At the r²SCAN level, hexagonal Am(OH)<sub>3</sub> (space group P6<sub>3</sub>/m) shows a H 1s orbital occupancy per atom of 0.3 and a barycentre of the filled part of the H 1s band referenced to the valence band edge E<sub>v</sub> of -7.22 eV.
At the SevenNet-l3i5+D3(BJ) (machine-learned potential) level, K substituting for Na in NaC2O2 (space group P21/c) (1 in 8) shows a substitution energy E<sub>sub</sub> of -0.09 eV.